DFT (r2SCAN) run on Li6ReO6 (P-1) finished: site-resolved magnetic moment (Re) = 0.42 Bohr magnetons
r2SCAN+rVV10 run on rhombohedral Ta₂VSe₂S₄ (R3m) finished: site-resolved magnetic moment (V) = 1.04 Bohr magnetons
r2SCAN+rVV10 run on triclinic C₈H₉CuN₅O₃S (P-1) finished: site-resolved magnetic moment (Cu) = 0.57 Bohr magnetons, site-resolved magnetic moment (S) = 0.06 Bohr magnetons
DFT (r2SCAN) run on tetragonal Fe₃Ni₁₂Rh (P4/mmm) finished: site-resolved magnetic moment (Rh) = 0.84 Bohr magnetons
r2SCAN+rVV10 run on monoclinic KFeNbTe₃ (P2₁/m) finished: site-resolved magnetic moment (Fe) = 2.95 Bohr magnetons, site-resolved magnetic moment (Nb) = -0.70 Bohr magnetons
r2SCAN+U run on trigonal TlPbNpCl₆ (P-31c) finished: site-resolved magnetic moment (Np) = 3.71 Bohr magnetons
r2SCAN+rVV10 run on trigonal Cs₃LiSc₂Cl₉ (P-3m1) finished: site-resolved magnetic moment (Sc) = 0.33 Bohr magnetons
DFT (r2SCAN) run on rhombohedral Ti₆ZnC (R-3) finished: site-resolved magnetic moment (Ti) = 0.12 Bohr magnetons
DFT (r2SCAN) run on tetragonal Nb₅VRh₂ (P-4m2) finished: site-resolved magnetic moment (V) = 0.69 Bohr magnetons
r2SCAN+U run on monoclinic CeEu₂TaO₆ (P2₁/c) finished: site-resolved magnetic moment (Ce) = 0.97 Bohr magnetons, site-resolved magnetic moment (Eu) = 6.66 Bohr magnetons, site-resolved magnetic moment (Ta) = 0.04 Bohr magnetons
DFT (r2SCAN) run on tetragonal LiSr₂CoN₂ (P4₂/mnm) finished: site-resolved magnetic moment (Co) = 1.58 Bohr magnetons, site-resolved magnetic moment (N) = 0.14 Bohr magnetons
r2SCAN+U run on monoclinic KMnSn₃O₈ (Cm) finished: site-resolved magnetic moment (Mn) = 3.34 Bohr magnetons